First-principles data

At the r2SCAN level, Ca2PtZn3Ge4 (space group #115) shows a bare intraband plasma frequency ħω_p of 4.85 eV, a lowest unscreened intraband plasma energy over electric-field directions of 3.53 eV, an energy of the lowest-lying plasmon of 14.42 eV, an absorptance averaged over the solar spectrum in the opaque limit of 38 %, a visible light transmission (VLT) through a 10 nm film of 29 % and a width of the energy range where the principal components of Re ε differ in sign of 0.00 eV.
At the r2SCAN level, BaLa2Ti3O10 (space group #63) shows an effective mass of holes in the a direction of 1.2 mₑ and an effective hole mass along the crystallographic c axis of 4.9 mₑ.
According to r2SCAN, K3Cr(CN)6 (space group #14) has an energy above the hull (EAH) of 158 meV per atom, a cohesive energy (E_coh) of 5.26 eV atom⁻¹ and a density of 1.77 g cm⁻³. Experimentally, it has a density of 1.71 g/cm³.
At the r2SCAN level, EuPdH3 (space group #221) shows a reflectivity (450 nm) of 23 %, a reflectivity (550 nm) of 23 %, a reflectivity (633 nm) of 37 % and a reflectivity (650 nm) of 39 %.
At the r2SCAN level, BaCa2Y6O12 (space group P-6) shows an elastic shear modulus of 65.5 GPa, a tensile modulus of 168 GPa, a Poisson ratio of 0.28, a density of 5.14 g cm⁻³, an inverse volume compressibility of 125 GPa and a universal elastic anisotropy (AU) of 0.18.
At the HSE06 level, C6H5N2NaO6 (space group #5) shows a calculated bandgap energy of 2.55 eV.
At the r2SCAN+U+rVV10 level, Rb2CuCl3F (space group #38) shows an average Rb Bader charge of 0.87 e, an average Cu Bader charge of 1.02 e, an average Cl Bader charge of -0.66 e and an average F Bader charge of -0.79 e.
At the r2SCAN level, the 99Ru Mössbauer spectrum of ScRu3Sn2 (space group #164) shows an average isomer shift relative to Ru metal of -0.65 mm/s.
According to r2SCAN+rVV10, C13H9ClN2O2S (space group #2) has an effective hole mass at 4 degrees from the direction perpendicular to the a–c plane of 2.1 mₑ and an effective mass of holes at an angle of 3° to [101] of 4.7 mₑ.
According to r2SCAN+rVV10, Ba4AgZn (space group #123) has a D(EF) of 0.95 per eV per atom.
According to r2SCAN, K3Tb2ErO6 (space group C2/m) has an E_f of -3.03 eV atom⁻¹.
According to r2SCAN, a (001)-oriented Zr2Al5Ge surface (space group #65) has an E_surf of 1.57 J m⁻².
According to r2SCAN+rVV10 shifted to the HSE06 gap, C10H26Cl2N6NiO8 (space group #2) has a photon energy hν at the 1 per micron onset of direct absorption of 4.94 eV, a calculated optical absorption onset relative to Eg of 0.40 eV, a photon energy hν at the 10 per micron onset of direct absorption of 5.13 eV, a coefficient of direct absorption for 589 nm light of 0.00 per μm and a theoretical maximum power conversion efficiency of a 0.5 μm thick solar cell from direct absorption of 0.0 %.
According to r2SCAN+U, Cu2FeCrO4 (space group #164) has a volume per atom of 11.2 Å³/atom.
At the r2SCAN level, Sr2CaAg (space group #62) shows a C11 of 33.4 GPa, a C12 of 14.3 GPa, a C13 of 15.3 GPa, a C22 of 26.7 GPa, a C23 of 11.4 GPa and a C33 of 33.1 GPa.
At the r2SCAN+rVV10 with HSE06 band edges level, the As_Se defect in K2GeSe3 (space group #2) (on the 2i (0.28, 0.96, 0.47) site) shows a ZPL position for hole capture by a center of charge -1 of 1.37 eV, a relaxation energy for hole capture in charge state -1 of 0.43 eV, an average vibrational quantum for hole capture by a center of charge -1 of 22 meV, a Huang–Rhys factor (lower bound) for hole capture in the -1 charge state of 19.7, a classical barrier for nonradiative hole capture in charge state -1 of 0.51 eV and an Eem (radiative h⁺ capture, initial charge -1) of 0.94 eV.